First-principles data

When n-type conduction in scheelite-type SrZnF4 is calculated with r²SCAN + SOC, the S at carrier concentration 1e+18 cm⁻³ and T = 600 K is -509 μV/K, the S at carrier concentration 1e+19 cm⁻³ and T = 600 K is -313 μV/K and the S at carrier concentration 1e+20 cm⁻³ and T = 600 K is -136 μV/K.

When Mg4La2PtCd (Amm2) is calculated with N12, the calculated E_gap is 0.0 eV.

When Ca2CrTaO6 (I4/m) is calculated with r²SCAN+U, the electron mass m* in the basal (ab) plane is 0.46 m0.

When Ga8P2As4BiSb (I-42m) is calculated with PET-MAD-S 1.6 (machine-learned potential), the aggregate shear-wave velocity V_S is 2.714 km/s and the θ_D from elastic constants is 310.9 K.

We ran r²SCAN+U on Mn3O4F2 (P21/c) and found that its convex hull distance ΔE_hull is 31 meV per atom and its mass per unit volume is 4.68 g cm⁻³.

When half-Heusler HfPdSn ((111) plane strained biaxially by +2.4%, remaining dimensions unchanged) is calculated with r²SCAN, the energy relative to the unstrained structure is 22.74 meV per atom and the average in-plane stress (tensile positive) is 6.872 GPa.

We ran r²SCAN+D3(BJ)-ATM on Sr4SbBiO (I4mm) and found that its lowest ω_opt(Γ) (< 0 if imaginary) is 60.61 1/cm, its average ε_∞ is 7.606 and its orientationally averaged refractive index in the long-wavelength limit is 2.758.

When CrSe2 (R3m) is calculated with r²SCAN+rVV10, the m* of holes parallel to the (001) plane is 1.5 m0 and the hole effective mass along c is 0.48 m0.

We ran r²SCAN on Hg4OF6 (P63mc) (remark: signs depend on the cell's orientation) and found that its piezoelectric coefficient d15 is 20.8 pC/N, its piezoelectric coefficient d31 is 2.7 pC/N and its piezoelectric coefficient d33 is -3.4 pC/N.

When SrCo6O11 (P63/mmc) is calculated with r²SCAN+U, the net magnetization is 0.0 μB/atom.

We ran r²SCAN on MnNi2 (Cmcm) and found that its mean atomic volume is 12 Å^3/atom.

We ran r²SCAN on TaAu2 (P4/nmm) (spin-unpolarized) and found that its enthalpy of formation is -0.1 eV atom⁻¹.

We ran r²SCAN+rVV10 on NiPd3Se8 (C2/m) and found that its average partial charge on nickel by Bader partitioning is 0.49 e, its average partial charge on palladium by Bader partitioning is 0.27 e and its average partial charge on selenium by Bader partitioning is -0.16 e.

When AgHg2PaI6 (P-3m1) is calculated with r²SCAN+rVV10, the average QTAIM atomic volume of Ag is 19.6 Å3, the average QTAIM atomic volume of Hg is 44.9 Å3, the average QTAIM atomic volume of Pa is 20.4 Å3 and the average QTAIM atomic volume of I is 45.2 Å3.

We ran MACE-MPA-0 (machine-learned potential) on Ge4SnS4Te (R3m) (remark: doubtful: it relaxed to a cell whose proportions differ from the given one's by over 8%) and found that its enthalpy of formation is -0.2 eV atom⁻¹.

When a SnHgS2(11-20) slab (P-3m1) (d_slab = 7.3 Å) is calculated with r²SCAN, the surface electron affinity χ is 4.0 eV.